Computed values

Compound & Space group & Theory & Result \\
\hline
W$_{2}$Au & No. 12 & r²SCAN+rVV10 & cell volume 195.0 Å³; number of atoms in the cell 12 \\
Si$_{4}$CGe$_{3}$ & No. 8 & MACE-MPA-0 (machine-learned potential) & cell volume 294.5 Å³; number of formula units Z 2 \\